DFT results

## cubic MoLiNa2F6 in No. 225
r2SCAN+SOC results
magnetic moment: 0.30 Bohr magnetons per atom